{"compound": "fluorite-type SrCl2", "space_group": "Fm-3m", "method": "r²SCAN-L", "E_f [eV per atom]": -2.76, "expt.": "formation enthalpy -828 kJ/mol, or -2.86 eV/atom (standard enthalpy, from Born-Haber cycle data)"}
{"compound": "Th2AcRb3Te6", "space_group": "C2/m", "method": "r²SCAN+rVV10", "first-neighbor distance r(Th–Te) [Å]": 3.18, "first-neighbor distance r(Ac–Te) [Å]": 3.32, "first-neighbor distance r(Rb–Te) [Å]": 3.53}
{"compound": "Hf4InN", "space_group": "P2/m", "method": "r2SCAN meta-GGA", "ε_2^inter(0.5 eV)": 54, "ε_2^inter(0.75 eV)": 44, "ε_2^inter(1 eV)": 34, "ε_2^inter(1.25 eV)": 31, "ε_2^inter(1.5 eV)": 25, "ε_2^inter(2 eV)": 20}
{"compound": "Ga2Sr2S5(100) surface", "space_group": "Pbca", "system": "terminated by a half-occupied layer of Sr2S2 over Ga, S, S, Ga, S, Sr2S2, S, Ga, S, S, Ga, Sr2S2 and Ga, from the bulk band edges", "method": "HSE06 hybrid DFT", "surface EA [eV]": 1.54}
{"compound": "Al3Mn4V", "space_group": "P4/mmm", "method": "r2SCAN meta-GGA", "ρλ product along the least favorable axis [×10⁻¹⁶ Ω m²]": 29.1, "current spin polarisation P [%]": 60}
{"compound": "ordered Ga0.75Al0.25N(011) surface", "space_group": "Pm", "system": "terminated by GaAlN2 over Ga2N2, from the bulk band edges", "method": "HSE06 hybrid DFT", "surface ionization energy [eV]": 6.43}
{"compound": "SrCuS2O8", "space_group": "P-1", "method": "r2SCAN meta-GGA", "calculated direct band gap [eV]": 1.33}
{"compound": "C8H8CuN6O4", "space_group": "P21/c", "method": "r²SCAN+rVV10", "c-axis hole mass m_h,c [mₑ]": 4.0, "m_h* (∥ b) [mₑ]": 8.2}
{"compound": "Ba2ScAs2", "space_group": "Ibam", "system": "wavelength: 633, thickness: 10", "method": "PBEsol, for the best-conducting or the mean polarisation", "remark": "above a zero of ε1 at 0.87 eV that is too damped to count", "lowest plasmon energy (best-conducting or mean polarization) [eV]": 9.74}
{"compound": "ScEr3K4O8", "space_group": "R-3m", "system": "Cr on the Sc site (CrSc)", "method": "r²SCAN with HSE06 band edges", "remark": "4f levels left out", "(0/-1) defect level above the top of the valence band [eV]": 4.46, "(0/-1) defect level below the bottom of the conduction band [eV]": 1.04, "(-1/-2) defect level above the top of the valence band [eV]": 5.49}
{"compound": "Sn2IrSrGe", "space_group": "I4mm", "method": "r2SCAN meta-GGA", "free-carrier plasma frequency [eV]": 3.78, "root mean square (RMS) electron velocity on the Fermi surface [×10⁵ m/s]": 5.91, "bulk resistivity × electron mean free path [×10⁻¹⁶ Ω m²]": 20.9, "minimum unscreened plasma frequency [eV]": 3.39, "maximum plasma frequency [eV]": 4.47, "ρλ along the most favorable axis [×10⁻¹⁶ Ω m²]": 15.1}
{"compound": "Ta3BiO9", "space_group": "P21/m", "system": "conduction-band electrons", "method": "r²SCAN + spin-orbit coupling", "maximum PF/τ at 300 K [×10¹⁰ W/(m K² s)]": 8.2, "maximum PF/τ at 600 K [×10¹⁰ W/(m K² s)]": 11, "maximum PF/τ at 900 K [×10¹⁰ W/(m K² s)]": 13}
{"compound": "GaFeF6", "space_group": "R-3", "system": "temp. 300 K", "method": "r²SCAN+U", "cubic-to-harmonic force ratio in percent at classical thermal displacements": 19, "4ph percentage of the scattering rate of heat-carrying modes": 9, "tunnelling contribution as a percentage of thermal conductivity": 5}
{"compound": "Co2DyB2", "space_group": "I4/mmm", "method": "r2SCAN meta-GGA", "percent change in lattice parameter a per 1% change in volume": 0.23, "Δc/c (%) per 1% ΔV/V": 0.54}
{"compound": "SnRaLi2Se4", "space_group": "I-42m", "method": "MS-PBEl", "m_h* (harmonic average over directions) [mₑ]": 0.899}
{"compound": "BeZnSi2N4", "space_group": "P21", "method": "Meep, on r²SCAN with the gap of HSE06", "wire-grid polarizer extinction ratio at 193 nm [dB]": 2.2, "transmission of the wire grid at 193 nm [%]": 80}
{"compound": "CuHg2AlS4", "space_group": "I-4", "system": "holes", "method": "HSE06 + spin-orbit coupling", "Seebeck coefficient at 900 K and a carrier concentration of 1e+18 cm⁻³ [uV/K]": 768, "Seebeck coefficient at 900 K and a carrier concentration of 1e+19 cm⁻³ [uV/K]": 572, "Seebeck coefficient at 900 K and a carrier concentration of 1e+20 cm⁻³ [uV/K]": 375, "Seebeck coefficient at 900 K and a carrier concentration of 1e+21 cm⁻³ [uV/K]": 187}
{"compound": "Ag2Sr2Ba", "space_group": "P21/m", "method": "r2SCAN meta-GGA", "ε_2^inter(0.5 eV)": 46, "ε_2^inter(0.75 eV)": 33, "ε_2^inter(1 eV)": 29, "ε_2^inter(1.25 eV)": 24, "ε_2^inter(1.5 eV)": 17, "ε_2^inter(2 eV)": 8.6}
{"compound": "PtGeS3", "space_group": "C2/m", "system": "holes in the valence band", "method": "r²SCAN + spin-orbit coupling", "Seebeck coefficient at 600 K and a carrier concentration of 1e+18 cm⁻³ [uV/K]": 613, "Seebeck coefficient at 600 K and a carrier concentration of 1e+19 cm⁻³ [uV/K]": 415, "Seebeck coefficient at 600 K and a carrier concentration of 1e+20 cm⁻³ [uV/K]": 224}
{"compound": "BiCa2As2", "space_group": "P4/mbm", "method": "r²SCAN+rVV10", "average Bader charge of Ca [e]": 1.41, "average Bader charge of Bi [e]": 0.09, "average Bader charge of As [e]": -1.45}
{"compound": "SrN6", "space_group": "Fddd", "method": "DFT (PBEsol)", "lowest zone-center optical phonon frequency (negative if imaginary) [cm^-1]": 57.59}
{"compound": "Cs3RbV2O7", "space_group": "C2/m", "method": "r2SCAN meta-GGA", "convex hull distance ΔE_hull [meV per atom]": 0.0, "energy of cohesion [eV per atom]": 4.94, "mass density [g/cm3]": 4.23}
{"compound": "PbSnSTe", "space_group": "P21/m", "method": "GW (G₀W₀@r²SCAN)", "calculated min. direct gap [eV]": 0.740}
{"compound": "RhCrAs", "space_group": "P-62m", "method": "r2SCAN meta-GGA", "color coordinate L*": 76, "colour parameter a*": -1, "CIELAB b*": 3, "C*_ab": 3}